According to linear response in r2SCAN, Ag1 In5 La1 (P4/mmm) has a r2SCAN e-ph coupling parameter λ (incl. SOC correction, if any) of 0.58.